Computed values

Formula & Space group & Theory & Result \\
\hline
C7H3F2Bi & P21/m & r²SCAN+rVV10+SOC & conventional cell volume 341.5 Å³; number of atoms in the cell 26; volume per atom 13.13 Å³ \\
cadmium indium selenide (CdIn2Se4) & I-42m & DFT (PBEsol) & cell volume V 391.5 Å³; number of formula units Z 2; volume per atom 27.96 Å³ \\
LaFBr2 & P63/mmc & SevenNet-l3i5+D3(BJ) (machine-learned potential) & unit cell volume (Z = 2) 210.0 Å³; volume per atom 26.25 Å³ \\
lithium chromium titanate (LiCrTiO4) & P-4m2 & r²SCAN+U & unit cell volume (Z = 4) 289.2 Å³; volume per atom 10.33 Å³ \\
Mg4Cd2N & I41/amd & DFT (r2SCAN) & unit cell volume (Z = 4) 495.0 Å³ \\
Sn5Sb2Te2 & P-3m1 & r²SCAN+rVV10 & cell volume 273.0 Å³; number of atoms in the cell 9 \\
strontium sulfite (SrSO3) & P21/m & MACE-MPA-0 (machine-learned potential) & unit cell volume 152.4 Å³; number of atoms in the cell 10 \\
KScSn2O6 & Amm2 & MACE-MPA-0 (machine-learned potential) & conventional cell volume (Z = 2) 277.1 Å³; volume per atom 13.85 Å³ \\
AcCoSb2 & P4/nmm & DFT (r2SCAN) & unit cell volume 212.3 Å³; number of formula units Z 2 \\
Au2Ir2Te5 & P21/m & r²SCAN+rVV10 & cell volume 1290 Å³; number of atoms in the cell 54 \\
Mg17Eu2Ru4 & I-42m & PBE+U & unit cell volume 1016 Å³; number of formula units Z 2 \\
Ta2CrRu & Fm-3m & LAK & conventional cell volume 252.8 Å³; number of atoms in the cell 16; volume per atom 15.80 Å³ \\
ordered Cd0.4Zn0.6S0.8Se0.2 & Imm2 & DFT (r2SCAN) & unit cell volume (20 atoms) 447.3 Å³; volume per atom 22.37 Å³ \\
BaCdS2 & Pnma & r²SCAN+rVV10 & cell volume V (Z = 4) 421.4 Å³ \\
HfNiCuAl & P-3m1 & DFT (r2SCAN) & cell volume V 116.7 Å³; number of atoms in the cell 8 \\
PdCu4Bi & F-43m & WC & volume of the unit cell (24 atoms) 344.0 Å³; volume per atom 14.33 Å³ \\
Ti2SnPtTe8 & P2/m & rev-vdW-DF2 & unit-cell volume 340.7 Å³; number of formula units Z 1 \\
Sc2BiAlO6 & R3 & DFT (LDA) & conventional cell volume (hexagonal axes) 346.4 Å³; number of atoms in the cell 30; volume per atom 11.55 Å³ \\
SrY5P2S4 & P-3m1 & DFT (r2SCAN) & unit cell volume 543.8 Å³; number of atoms in the cell 24; volume per atom 22.66 Å³ \\
ordered SnSi2.5Ge0.5C3 & R3m & DFT (PBEsol) & volume of the unit cell (hexagonal axes, 42 atoms) 547.9 Å³ \\
Fe2CuNi & P4/mmm & MACE-MPA-0 (machine-learned potential) & unit-cell volume 46.81 Å³; number of formula units Z 1; volume per atom 11.70 Å³ \\
hexagonal-diamond germanium & - & DFT (LDA) & unit-cell volume 90.98 Å³; number of atoms in the cell 4 \\
TaNbTe2I2 & Imm2 & r²SCAN+rVV10 & unit cell volume 696.2 Å³; number of formula units Z 4; volume per atom 29.01 Å³ \\
InGa2S3 & C2/m & PET-OMAD-S+D3(BJ) (machine-learned potential) & volume of the unit cell 510.9 Å³; number of formula units Z 4 \\